DFT results

Formula & Space group & Functional & Remark & Result \\
\hline
Al₂O₃/largely disordered LaMo interface, with 7 O/nm² at the interface & - & r²SCAN with HSE06 band edges & a learned potential made the glass; doubtful & p-type barrier height 5.303 eV \\
rubidium copper titanium sulfide (Rb₂Cu₂TiS₄) & No. 132 & DFT-r2SCAN & - & occupation n_3p per S atom 4.9; DOS-weighted average of E − E_VBM over occupied S 3p states -2.99 eV \\
SeSiZr & No. 129 & r²SCAN with spin–orbit coupling & The undoped crystal's own electrons and holes change the coefficient by 10 μV/K or more up to 10²⁰ per cm³ at 300 K, up to 10²⁰ at 600 K and up to 10²¹ at 900 K, and the second set's often at heavier doping and lower temperature too. Those values hang on the overlap, and on giving electrons and holes the same relaxation time. r2SCAN can close a real gap. HSE06 gives these bands no gap & Seebeck coefficient at zero doping and T = 600 K 12 μV/K; Seebeck coefficient at zero doping and T = 900 K 15 μV/K \\
Sc2Rh3Si5 & Ibam & DFT-r2SCAN & - & density of states at the Fermi level 0.37 per eV per atom \\